DFT results

With r2SCAN+rVV10, we obtain for ordered Hg0.75Zn0.25Te (I-42m, no. 121) a density of 7.43 g/cm³, an energy above competing phases of 4 meV/atom and a cohesive energy of 1.99 eV/atom.

Calculations on Sb2Te2S (Pnma, no. 62) with vdW-DF3-opt2 yield a density of 5.70 g/cm³ and an energy above competing phases of 57 meV/atom.

With r2SCAN meta-GGA, we obtain for HfCr4La11N20 (P4, no. 75) a density of 6.79 g/cm³, an energy above competing phases of 78 meV/atom, a cohesive energy of 5.78 eV/atom and a states at Fermi level of 0.20 per eV per atom.

With r2SCAN+D4, we obtain for Hf4C3Cl2 (P-3m1) a density of 9.78 g/cm³, an energy above competing phases of 0 meV/atom and a states at Fermi level of 0.14 per eV per atom.